PBEsol predicts that YTa2N4 [Cmcm] has a unit cell volume (28 atoms) of 321.7 Å³.

r²SCAN gives NaHS [P21/m, No. 11] a unit cell volume of 101.1 Å³ and a number of formula units Z of 2.